Calculated properties

1. cristobalite-type BPO4 [I-4], at 4 GPa: r²SCAN volume strain ε_V -5.967 %
2. Y4C3 [I-43d], (100) surface: r²SCAN E_surf 1.40 J m-2
3. KPO2NH [R-3]: r²SCAN calculated minimum vertical gap between the valence and conduction bands 6.11 eV
4. pyrite-type SiP2 [Pa-3]: r²SCAN absorption cross section per unit volume of a small sphere in water from 400 to 700 nm 4.3 μm²/μm³, absorption cross section per unit volume of a small sphere in water from 700 to 1350 nm 0.33 μm²/μm³
5. CaMg3Bi2N6 [P1]: PET-OMAD-S (machine-learned potential) formation energy from the elements -0.20 eV/atom
6. Ca2Pd4AlGe3 [P-4m2]: r²SCAN mean Bader charge on calcium atoms 1.44 e, mean Bader charge on palladium atoms -1.05 e, mean Bader charge on aluminum atoms 1.59 e, mean Bader charge on germanium atoms -0.08 e
7. RbCdFeCl5 [C2/c]: r2SCAN+U+rVV10 formation energy from the elements -1.51 eV/atom
8. Y6CrO12 [R-3]: r²SCAN EFG V_zz (Y) -14.6 ×10²¹ V/m², EFG asymmetry parameter η at the Y site 0.36, EFG V_zz (Cr) 1.48 ×10²¹ V/m², EFG asymmetry parameter η at the Cr site 0.00, magnitude of the Cr quadrupole coupling constant 5.39 MHz, highest zero-field quadrupole resonance frequency of the Cr nuclei 2.69 MHz
9. CuMgInTe3 [Cm]: strained cells' levels (r2SCAN, without spin-orbit coupling) hole deformation potential Ξ_h 2.2 eV
10. Cs4Mg3Br4Cl6 [Cmce]: Boltzmann equation in r2SCAN r2SCAN BTE mode-averaged phonon linewidth normalized by frequency at 300 K 10.39 %
11. YNiBC [P4/nmm]: r²SCAN formation energy from the elements -0.60 eV/atom
12. Hf3Zr2N4 [C2/m]: r²SCAN atomic volume 13.1 Å3/atom
13. MgSc2Pd3 [P4/mmm], under 10 GPa: PBEsol min. optical phonon freq. at Γ (imag. as negative) 95.73 cm-1
14. bismuth(0001) on top of B-type pentoxide-type tantalum pentoxide (100): r2SCAN+rVV10 (remark: this method failed a lab check: a work of adhesion's change between two substrates) W_sep 0.33 J m-2, adhesion energy W_ad (capped at twice the metal's surface energy) 0.33 J m-2, wetting angle 86 degrees
15. C8H14O12Zn [P-1]: HSE06 calculated minimum vertical gap between the valence and conduction bands 4.52 eV, calculated E_g^SOC 4.38 eV
16. MgZnSe2 [Pmn21], Se on Zn's site: HSE06 (+1/+2) charge transition level above the VBM 0.34 eV, (+1/+2) charge transition level below the CBM 2.64 eV, (0/+1) charge transition level above the VBM 0.74 eV, (0/+1) charge transition level below the CBM 2.24 eV, (-1/0) charge transition level above the VBM 2.13 eV, (-1/0) charge transition level below the CBM 0.85 eV